Task: estimate the r²SCAN result for ScZrAl2 [Cmmm].
Answer: energy above hull (E<sub>hull</sub>) 44 meV atom⁻¹, cohesive energy of the solid 4.69 eV per atom, DOS at E<sub>F</sub> 0.62 per eV per atom, band-structure Sommerfeld coefficient γ<sub>band</sub> 5.88 mJ/(mol K²) and density 4.10 g/cm3

Task: estimate the r²SCAN result for trigonal VAuLi<sub>2</sub>O<sub>2</sub> [P-3m1].
Answer: energy above hull (E<sub>hull</sub>) 60 meV atom⁻¹, cohesive energy of the solid 4.66 eV per atom, DOS at E<sub>F</sub> 0.34 per eV per atom, band-structure Sommerfeld coefficient γ<sub>band</sub> 4.80 mJ/(mol K²), density 7.37 g/cm3 and formation energy with SOC -1.842 eV per atom

Q: What does r²SCAN give for rhombohedral Fe<sub>7</sub>Zr<sub>3</sub>B<sub>2</sub> [R-3m]?
A: The energy above hull (E<sub>hull</sub>) is 110 meV atom⁻¹, the cohesive energy of the solid is 5.44 eV per atom, the DOS at E<sub>F</sub> is 0.72 per eV per atom, the band-structure Sommerfeld coefficient γ<sub>band</sub> is 20.5 mJ/(mol K²) and the density is 7.35 g/cm3.

Task: estimate the PBEsol+DMFT result for hexagonal Rh<sub>2</sub>Cr [P6<sub>3</sub>/mmc] (biaxial ε<sub>∥</sub> = -1%, (11-20) plane).
Answer: electronic specific heat coefficient 6.882 mJ/(mol K²)

Q: What does r²SCAN give for orthorhombic Ag<sub>3</sub>CaGe<sub>2</sub> [Immm]?
A: The energy above hull (E<sub>hull</sub>) is 127 meV atom⁻¹, the cohesive energy of the solid is 3.23 eV per atom, the DOS at E<sub>F</sub> is 0.38 per eV per atom, the band-structure Sommerfeld coefficient γ<sub>band</sub> is 5.28 mJ/(mol K²) and the density is 7.08 g/cm3.

Task: estimate the r²SCAN result for tetragonal AlNbRh<sub>2</sub> [P4/mmm].
Answer: energy above hull (E<sub>hull</sub>) 0.0 meV atom⁻¹, cohesive energy of the solid 6.06 eV per atom, DOS at E<sub>F</sub> 0.51 per eV per atom, band-structure Sommerfeld coefficient γ<sub>band</sub> 4.80 mJ/(mol K²) and density 9.37 g/cm3

Q: What does r²SCAN give for trigonal PdCaSeO<sub>6</sub> [P312]?
A: The heat capacity at 50 K and constant volume is 17.1 J/(mol K), the heat capacity at 100 K and constant volume is 53.1 J/(mol K), the heat capacity at 200 K and constant volume is 118.8 J/(mol K), the heat capacity at 298 K and constant volume is 159.3 J/(mol K), the heat capacity at 600 K and constant volume is 204.3 J/(mol K) and the heat capacity at 1000 K and constant volume is 216.9 J/(mol K).

Q: What does r²SCAN give for hexagonal Au<sub>2</sub>Pt<sub>3</sub>Sr [P6/mmm]?
A: The energy above hull (E<sub>hull</sub>) is 4 meV atom⁻¹, the cohesive energy of the solid is 4.84 eV per atom, the DOS at E<sub>F</sub> is 0.51 per eV per atom, the band-structure Sommerfeld coefficient γ<sub>band</sub> is 7.26 mJ/(mol K²), the density is 15.06 g/cm3 and the formation energy with SOC is -0.550 eV per atom.

Task: estimate the r²SCAN result for trigonal GaMgAgF<sub>6</sub> [P-31c].
Answer: vib. entropy (50 K) 25.2 J/(mol K), vib. entropy (100 K) 71.1 J/(mol K), vib. entropy (200 K) 156.6 J/(mol K), vib. entropy (298 K) 225.9 J/(mol K), vib. entropy (600 K) 368.1 J/(mol K) and vib. entropy (1000 K) 478.8 J/(mol K)

Q: What does r²SCAN give for tetragonal InMgY<sub>2</sub> [P4/mmm]?
A: The energy above hull (E<sub>hull</sub>) is 13 meV atom⁻¹, the cohesive energy of the solid is 3.49 eV per atom, the DOS at E<sub>F</sub> is 0.78 per eV per atom, the band-structure Sommerfeld coefficient γ<sub>band</sub> is 7.32 mJ/(mol K²) and the density is 4.92 g/cm3.

Q: What does r²SCAN give for orthorhombic Ga<sub>2</sub>ZnNiSr<sub>2</sub> [Ibam]?
A: The energy above hull (E<sub>hull</sub>) is 63 meV atom⁻¹, the cohesive energy of the solid is 2.93 eV per atom, the DOS at E<sub>F</sub> is 0.63 per eV per atom, the band-structure Sommerfeld coefficient γ<sub>band</sub> is 8.88 mJ/(mol K²) and the density is 5.17 g/cm3.

Task: estimate the r2SCAN+rVV10 result for orthorhombic WRb<sub>2</sub>S<sub>4</sub> [Pnma].
Answer: vib. entropy (50 K) 56.0 J/(mol K), vib. entropy (100 K) 123.9 J/(mol K), vib. entropy (200 K) 216.3 J/(mol K), vib. entropy (298 K) 277.2 J/(mol K), vib. entropy (600 K) 393.4 J/(mol K) and vib. entropy (1000 K) 480.9 J/(mol K)

Q: What does r²SCAN give for orthorhombic Cu<sub>14</sub>NiMg [Amm2]?
A: The energy above hull (E<sub>hull</sub>) is 33 meV atom⁻¹, the cohesive energy of the solid is 3.80 eV per atom, the DOS at E<sub>F</sub> is 0.28 per eV per atom, the band-structure Sommerfeld coefficient γ<sub>band</sub> is 10.6 mJ/(mol K²) and the density is 8.64 g/cm3.

Q: What does r²SCAN give for rhombohedral Ga<sub>12</sub>Pd<sub>6</sub>Sr [R-3m]?
A: The energy above hull (E<sub>hull</sub>) is 48 meV atom⁻¹, the cohesive energy of the solid is 3.69 eV per atom, the DOS at E<sub>F</sub> is 0.21 per eV per atom, the band-structure Sommerfeld coefficient γ<sub>band</sub> is 9.5 mJ/(mol K²) and the density is 7.91 g/cm3.

Q: What does PBEsol+DMFT give for Ti2VPtN [P4/mmm] (-1.5% biaxial strain in the (110) plane, other dimensions held)?
A: The electronic specific heat coefficient is 10.365 mJ/(mol K²).

Task: estimate the r²SCAN result for tetragonal InPd<sub>6</sub>Cr [P4/mmm].
Answer: energy above hull (E<sub>hull</sub>) 18 meV atom⁻¹, cohesive energy of the solid 4.12 eV per atom, DOS at E<sub>F</sub> 0.90 per eV per atom, band-structure Sommerfeld coefficient γ<sub>band</sub> 16.88 mJ/(mol K²) and density 10.88 g/cm3

Q: What does r²SCAN give for LaRhAsO [P4/nmm]?
A: The energy above hull (E<sub>hull</sub>) is 0.0 meV atom⁻¹, the cohesive energy of the solid is 5.94 eV per atom, the DOS at E<sub>F</sub> is 0.38 per eV per atom, the band-structure Sommerfeld coefficient γ<sub>band</sub> is 3.60 mJ/(mol K²) and the density is 7.56 g/cm3.

Task: estimate the r²SCAN result for orthorhombic CrPdO<sub>4</sub> [Cmmm].
Answer: heat capacity at 50 K and constant volume 6.6 J/(mol K), heat capacity at 100 K and constant volume 32.4 J/(mol K), heat capacity at 200 K and constant volume 79.2 J/(mol K), heat capacity at 298 K and constant volume 106.2 J/(mol K), heat capacity at 600 K and constant volume 136.2 J/(mol K) and heat capacity at 1000 K and constant volume 144.6 J/(mol K)

Task: estimate the r2SCAN+rVV10 result for non-crystalline Te<sub>45</sub>Se<sub>35</sub>Si<sub>15</sub>Ge<sub>5</sub> (remark: a learned potential made the glass; the alloy has partly unmixed).
Answer: vibrational entropy (300 K) 5.17 k_B per atom and vibrational zero-point energy 27.9 meV atom⁻¹

Task: estimate the r²SCAN result for tetragonal Pd<sub>4</sub>TaTi [P4/mmm].
Answer: energy above hull (E<sub>hull</sub>) 13 meV atom⁻¹, cohesive energy of the solid 5.39 eV per atom, DOS at E<sub>F</sub> 0.33 per eV per atom, band-structure Sommerfeld coefficient γ<sub>band</sub> 4.68 mJ/(mol K²), density 11.66 g/cm3 and formation energy with SOC -0.551 eV per atom

Task: estimate the PBEsol+DMFT result for triclinic Nb<sub>4</sub>W [P-1].
Answer: electronic specific heat coefficient 14.130 mJ/(mol K²)

Q: What does HSE06, harmonic, at constant volume give for wurtzite CdO?
A: The heat capacity at 298 K in the harmonic approximation (HSE06) is 42.6 J/(mol K).
In experiments on CdO (B1, Fm-3m), the heat capacity is 43.43 J/(mol K) (298 K).

Task: estimate the r²SCAN result for Y2NiRh3 [P63/mmc].
Answer: energy above hull (E<sub>hull</sub>) 51 meV atom⁻¹, cohesive energy of the solid 5.52 eV per atom, DOS at E<sub>F</sub> 0.60 per eV per atom, band-structure Sommerfeld coefficient γ<sub>band</sub> 8.46 mJ/(mol K²) and density 8.84 g/cm3

Task: estimate the r2SCAN, harmonic result for Na2CuVO4 [Pmn21].
Answer: ratio of the frequencies just above and just below the lowest phonon gap in r2SCAN (1 for a gapless spectrum) 1.04, zero-point energy (r2SCAN) 60.6 meV atom⁻¹ and r2SCAN vibrational entropy at 298 K 188.0 J/(mol K)

Q: What does r²SCAN give for Tl2Pb2IrO6 [P-1]?
A: The energy above hull (E<sub>hull</sub>) is 92 meV atom⁻¹, the cohesive energy of the solid is 4.01 eV per atom, the DOS at E<sub>F</sub> is 0.02 per eV per atom, the band-structure Sommerfeld coefficient γ<sub>band</sub> is 0.7 mJ/(mol K²), the density is 9.20 g/cm3 and the formation energy with SOC is -0.860 eV per atom.

Task: estimate the r²SCAN result for cubic AuCa<sub>2</sub>As [Fm-3m].
Answer: heat capacity at 50 K and constant volume 46.4 J/(mol K), heat capacity at 100 K and constant volume 76.8 J/(mol K), heat capacity at 200 K and constant volume 92.8 J/(mol K), heat capacity at 298 K and constant volume 96.4 J/(mol K), heat capacity at 600 K and constant volume 98.8 J/(mol K) and heat capacity at 1000 K and constant volume 99.6 J/(mol K)

Q: What does PBEsol+DMFT give for the (100) surface of tetragonal VTi<sub>2</sub>Si<sub>2</sub> [P4/mbm] (t<sub>film</sub> = 6.4 Å)?
A: The electronic specific heat coefficient is 25.110 mJ/(mol K²).

Task: estimate the r²SCAN result for Y3BiO7 [Cmcm].
Answer: heat capacity at 50 K and constant volume 36 J/(mol K), heat capacity at 100 K and constant volume 98 J/(mol K), heat capacity at 200 K and constant volume 180 J/(mol K), heat capacity at 298 K and constant volume 220 J/(mol K), heat capacity at 600 K and constant volume 258 J/(mol K) and heat capacity at 1000 K and constant volume 268 J/(mol K)

Q: What does r²SCAN give for Y3CuSi2 [Pnma]?
A: The energy above hull (E<sub>hull</sub>) is 0.0 meV atom⁻¹, the cohesive energy of the solid is 5.00 eV per atom, the DOS at E<sub>F</sub> is 0.59 per eV per atom, the band-structure Sommerfeld coefficient γ<sub>band</sub> is 8.34 mJ/(mol K²) and the density is 4.79 g/cm3.

Task: estimate the PBEsol+DMFT result for RuAg2Cu3 [P3m1] (+2.4% biaxial strain in the (0001) plane, other dimensions held).
Answer: electronic specific heat coefficient 14.970 mJ/(mol K²)

Q: What does PBEsol+DMFT give for rhombohedral perovskite CuLaO<sub>3</sub> (under uniaxial strain of +2.4% in the [0001] direction)?
A: The electronic specific heat coefficient is 3.640 mJ/(mol K²).

Q: What does r²SCAN give for monoclinic In<sub>4</sub>Ag<sub>2</sub>Sc<sub>3</sub> [C2/m]?
A: The energy above hull (E<sub>hull</sub>) is 30 meV atom⁻¹, the cohesive energy of the solid is 3.45 eV per atom, the DOS at E<sub>F</sub> is 0.50 per eV per atom, the band-structure Sommerfeld coefficient γ<sub>band</sub> is 10.71 mJ/(mol K²) and the density is 6.97 g/cm3.